Computed values

## a-Ti<sub>58</sub>Ca<sub>24</sub>Si<sub>12</sub>W<sub>6</sub>
DFT (r2SCAN) results
remark: a learned potential made the glass; the alloy has partly unmixed; this method failed its lab check
κ<sub>tot</sub>(300 K): 3.56 W m⁻¹ K⁻¹
thermal conductivity (electronic, 300 K): 3.03 W m⁻¹ K⁻¹
vibrational thermal conductivity κ<sub>vib</sub> (300 K): 0.52 W m⁻¹ K⁻¹